formula & symmetry & theory & remark & result \\
\hline
Ba2MnTeO6 & I4/mmm & SevenNet-l3i5 (machine-learned potential) & not the ground state & conventional cell volume 290.4 Å³; number of atoms in the cell 20; volume per atom 14.52 Å³ \\
CaAu4Al8 & I4/mmm & r²SCAN & - & unit cell volume 453.2 Å³; number of formula units Z 2 \\
orthorhombic Ni3As2O8 & - & PBE+U & - & volume of the unit cell 567.3 Å³; number of formula units Z 4; volume per atom 10.91 Å³ \\
HfTa4C4 & I4/m & PET-OMAD-S (machine-learned potential) & - & unit cell volume 220.7 Å³; number of atoms in the cell 18; volume per atom 12.26 Å³ \\
MnF3 & R-3c & r²SCAN & - & unit cell volume (hexagonal axes, Z = 6) 327.8 Å³; volume per atom 13.66 Å³ \\
Li2S & P63/mmc & r2SCAN+D3(BJ) & - & conventional cell volume (6 atoms) 81.36 Å³ \\
HfTaZnGa & I-4m2 & PBEsol & - & unit cell volume (8 atoms) 132.0 Å³ \\
layered LiRhO2 & R-3m & r2SCAN+rVV10 & - & unit-cell volume (hexagonal axes) 111.4 Å³; number of formula units Z 3 \\
Na2Cu2ZrSe4 & C2/m & HSE06 & - & volume of the unit cell (18 atoms) 380.9 Å³; volume per atom 21.16 Å³ \\
Pb4Zr3TiO12 & I4mm & r2SCANh & - & volume of the conventional unit cell (40 atoms) 564.0 Å³; volume per atom 14.10 Å³ \\
PdPtFe6 & P-6m2 & r²SCAN & - & conventional cell volume 105.3 Å³; number of atoms in the cell 8 \\
Ru2Ni & Pnma & MACE-MPA-0 (machine-learned potential) & - & unit cell volume 156.5 Å³; number of formula units Z 4 \\
Ge3SSeTe & P3m1 & MACE-MPA-0 (machine-learned potential) & - & volume of the unit cell 145.1 Å³; number of formula units Z 1 \\
Cd2SnSe3S & P1 & r²SCAN & - & volume of the conventional unit cell (7 atoms) 197.5 Å³ \\
CsAsF6 & R-3 & PBEsol & - & unit cell volume (hexagonal axes) 430.3 Å³; number of formula units Z 3 \\
RhTaO4 & I41md & r²SCAN & - & unit cell volume (Z = 4) 269.3 Å³ \\
CrTiO3 & Ibca & r2SCAN+U+rVV10 & - & volume of the unit cell 834.4 Å³; number of formula units Z 16 \\
Cs2NaAgF6 & Fm-3m & optB88-vdW & - & cell volume V 696.8 Å³; number of formula units Z 4 \\
B4PN3 & P-43m & PBE & - & cell volume (8 atoms) 59.17 Å³ \\
CrB-type CaSi & - & LDA & - & conventional cell volume (Z = 4) 178.2 Å³ \\
MgVHg6 & P-6m2 & PBE & - & volume of the unit cell (8 atoms) 175.6 Å³; volume per atom 21.95 Å³ \\
In6AlN6Sb & R3m & PBEsol & - & conventional cell volume (hexagonal axes, Z = 3) 700.6 Å³ \\
CaSnCl4 & C2/m & rVV10 & - & unit cell volume 344.0 Å³; number of formula units Z 2 \\
Y8Te3 & R-3m & SevenNet-0 (machine-learned potential) & - & unit cell volume (hexagonal axes) 1055 Å³; number of atoms in the cell 33 \\
W2Mo3S9Se & Cm & PET-OMat-S+D3(BJ) (machine-learned potential) & - & cell volume V (30 atoms) 532.2 Å³ \\
Li2Ag5Cd5 & P3m1 & r2SCAN+rVV10 & - & conventional cell volume 213.4 Å³; number of atoms in the cell 12 \\
periclase (MgO) & - & PET-MAD-S 1.6 (machine-learned potential) & - & cell volume 74.21 Å³; number of atoms in the cell 8; volume per atom 9.277 Å³ \\
YNi4Si & Cmmm & r²SCAN & - & unit-cell volume (12 atoms) 159.6 Å³ \\
MnCo2Pb3 & Cmmm & SevenNet-l3i5 (machine-learned potential) & - & volume of the unit cell (12 atoms) 238.0 Å³ \\
V2Rh2In & I4/mmm & r2SCAN+D3(BJ)-ATM & - & unit cell volume 146.4 Å³; number of formula units Z 2 \\
PbCd5S4Se2 & P3m1 & BEEF-vdW & - & conventional cell volume 352.2 Å³; number of formula units Z 1 \\
YRhH6 & R-3m & SevenNet-0 (machine-learned potential) & - & cell volume V (hexagonal axes) 212.5 Å³; number of formula units Z 3 \\